CaSi$_{2}$B$_{2}$O$_{8}$ in P-1, triclinic by r2SCAN -> effective mass of holes in a direction inclined at 5° to [110] 1.3 m_e, effective mass of holes in a direction inclined at 5° to [1−10] 3.1 m_e
C$_{17}$H$_{17}$BrClNO$_{3}$ in P-1, triclinic by r²SCAN+rVV10 -> effective mass of holes in a direction inclined at 2° to [110] 13 m_e
RbCuScCl$_{6}$ in C2, monoclinic by r²SCAN+rVV10 -> effective mass of holes at 20° to the a-axis 12 m_e, b-axis hole mass m$_{h}$,b 12 m_e
SrTcF$_{6}$ in R-3, rhombohedral by r2SCAN -> m* of holes parallel to the (001) plane 14 m_e, hole effective mass along c 20 m_e
Li$_{4}$Mn$_{3}$FeO$_{8}$ in R-3m, rhombohedral by r²SCAN+U -> m* of holes parallel to the (001) plane 2.8 m_e, hole effective mass along c 1.1 m_e
CsCdAsO4 in R-3 by r2SCAN -> m* of holes parallel to the (001) plane 5.6 m_e
NaCaVO4 in Cmcm by r2SCAN -> effective hole mass parallel to a 1.9 m_e, b-axis hole mass m$_{h}$,b 4.7 m_e, hole effective mass along c 8.3 m_e
Y$_{2}$MgGeO$_{6}$ in R-3, rhombohedral by r2SCAN -> m* of holes parallel to the (001) plane 3.5 m_e, hole effective mass along c 1.2 m_e